DFT results

At the HSE06, as a correction to r²SCAN level, the (310) TiGd2O5 surface (C2/c) (remark: the crystal distorts in a learned potential) shows a surface electron affinity (EA) from the HSE06 hybrid functional of 2.10 eV and a surface HSE06 ionization potential of 6.74 eV.